Crystal & Symmetry & Case & Functional & Sommerfeld coefficient γ [mJ/(mol K²)] \\
\hline
corundum-type V$_2$O$_3$ & #167 & - & PBEsol+DMFT & 76.95 \\
MnCoAl2 & P4/mmm & - & PBEsol+DMFT & 29.824 \\
HfZrNbN$_2$ & #160 & - & PBEsol+DMFT & 4.790 \\
AgCu$_2$O$_4$ & #2 & P-1 order with 67% unlike pairs & PBEsol+DMFT & 9.492 \\
Sr$_3$Ni & #182 & - & PBEsol+DMFT & 1.920 \\
ZrTiFe$_2$Ir$_2$Ga$_2$ & #115 & - & PBEsol+DMFT & 2.744 \\
Ni$_6$AlSe$_2$ & #107 & on the lattice of Ni6AlTe2 & PBEsol+DMFT & 26.127 \\
Ti$_2$N & #166 & - & PBEsol+DMFT & 7.647 \\
Ti$_4$Mo$_3$ & #8 & at 10 GPa & PBEsol+DMFT & 23.121 \\
Hf$_2$CoN & #63 & -2.4% uniaxial strain along [010], other dimensions held & PBEsol+DMFT & 7.672 \\
TaCo$_3$ (10-10) & #194 & 8.8 Å film & PBEsol+DMFT & 23.480 \\
Cu$_2$Ni$_4$Pd & #8 & - & PBEsol+DMFT & 98.49 \\
Y2RuF2 & I4/mmm & - & PBEsol+DMFT & 2.170 \\
NiAuCu$_3$In & #156 & - & PBEsol+DMFT & 8.244 \\
ScV$_2$ & #191 & - & PBEsol+DMFT & 9.000 \\
Ti6Co5Cu & Immm & - & PBEsol+DMFT & 59.76 \\